Computed values

At the r2SCAN+rVV10, Reuss's bound at 300 K level, rhombohedral CaGeTe₂ (R3̄m) shows a r2SCAN+rVV10 bulk modulus (Reuss average) at 300 K of 43.3 GPa.